Calculated properties

We ran r2SCAN, from the optical spectrum on HfN4Sc3 (Pm-3m) (wavelength: 633, thickness: 10) and found that its ω_p,intra is 5.08 eV.
When As2MoTi (Pmc2_1) is calculated with r2SCAN, from the optical spectrum, the ω_p,intra is 2.08 eV.